Within PBEsol+SOC, HgSb2 (space group P-3m1) is found to have a superconducting energy gap of 0.33 meV, a relative variation of the superconducting energy gap Δ of 38 %, a London length λL of 44 nm, a superconducting coherence length of 380 nm, a renormalized Sommerfeld coefficient γ0(1 + λep) of 4.4 mJ/(K² mol of formula units) and a total DOS at the Fermi level (both spins) of 0.36 per eV per atom.

Within PBEsol+SOC, CaPtSi3 (space group I4mm) is found to have a superconducting energy gap of 0.098 meV, a London length λL of 53 nm, a superconducting coherence length of 1000 nm, a renormalized Sommerfeld coefficient γ0(1 + λep) of 4.7 mJ/(K² mol of formula units), a total DOS at the Fermi level (both spins) of 0.28 per eV per atom and a plasma frequency ωp of 4.5 eV.

Within r²SCAN, LaRu2As2 (space group I4/mmm) is found to have a superconducting energy gap of 1.1 meV, a relative variation of the superconducting energy gap Δ of 80 %, a London length λL of 73 nm, a superconducting coherence length of 40 nm, a renormalized Sommerfeld coefficient γ0(1 + λep) of 13 mJ/(K² mol of formula units) and a total DOS at the Fermi level (both spins) of 0.47 per eV per atom.

Within r²SCAN, NiP3 (space group Im-3) is found to have a superconducting energy gap of 0.73 meV, a relative variation of the superconducting energy gap Δ of 35 %, a London length λL of 91 nm, a superconducting coherence length of 53 nm, a renormalized Sommerfeld coefficient γ0(1 + λep) of 7.4 mJ/(K² mol of formula units) and a total DOS at the Fermi level (both spins) of 0.50 per eV per atom.